Computed values

Q: What does HSE06 give for monoclinic V5CuO12 (space group C2, no. 5)?
A: The high-frequency relative permittivity is 5.37, the refractive index is 2.32, the birefringence magnitude is 0.206, the normal-incidence reflectivity from ε∞ is 0.158 and the electronic polarizability volume is 33.7 Å³ per formula unit.

Task: estimate the r2SCAN result for Na2PtIr2S6 (space group C2/m).
Answer: conduction-band effective mass 0.88 mₑ

Q: What does HSE06+SOC give for valence-band holes in rhombohedral GaCdAsS (space group R3m, no. 160)?
A: The largest ratio of power factor to scattering time at 300 K is 5.8 ×10¹⁰ W/(m K² s), the largest ratio of power factor to scattering time at 600 K is 18 ×10¹⁰ W/(m K² s) and the largest ratio of power factor to scattering time at 900 K is 34 ×10¹⁰ W/(m K² s).

Q: What does r2SCAN give for tetragonal Ni4HfS4 (space group I-42m, no. 121) (+1% biaxial strain in the (110) plane, other dimensions held)?
A: The average nearest-neighbor distance ⟨dNN⟩ is 2.237 Å, the shortest Hf–X distance (X in the first shell) is 2.398 Å and the maximum first-shell Hf–neighbour separation r_max is 2.702 Å.

Q: What does r2SCAN give for tetragonal CuMoHf (space group P4/nmm, no. 129)?
A: The Hf 5d orbital occupancy per atom is 3.1, the occupied Hf 5d band center relative to the Fermi level is -2.45 eV, the Mo 4d orbital occupancy per atom is 5.3, the occupied Mo 4d band center relative to the Fermi level is -2.27 eV, the Cu 3d orbital occupancy per atom is 9.7 and the occupied Cu 3d band center relative to the Fermi level is -3.59 eV.

Task: estimate the r2SCAN result for 119Sn Mössbauer spectroscopy of cubic SnCr4AgSe8 (space group F-43m, no. 216).
Answer: δ(Sn) relative to CaSnO3 or SnO2 2.71 mm/s and Mössbauer quadrupole splitting of tin 0.00 mm/s

Task: estimate the r2SCAN+rVV10 result for 121Sb Mössbauer spectroscopy of monoclinic SrSbS3 (space group C2/m, no. 12).
Answer: Sb IS vs. InSb -6.62 mm/s, Sb Mössbauer quadrupole coupling constant e²qQ 8.36 mm/s, Vzz(Sb) -19.1 ×10²¹ V/m² and Sb quadrupolar asymmetry parameter ηQ 0.43

Q: What does r2SCAN give for rhombohedral PtCu3O6 (space group R3, no. 146) (at 300 K)?
A: The lattice thermal conductivity along the a axis within a single 100 nm grain is 6.2 W/(m K), the single-grain lattice thermal conductivity κl (b axis, 100 nm grain) is 6.2 W/(m K) and the κL along c in a single 100 nm grain is 5.9 W/(m K).